Calculations on SnGeBi2Te5 (space group No. 160) with rVV10 yield a lowest optical phonon at the zone centre (negative if imaginary) of 22.23 cm⁻¹.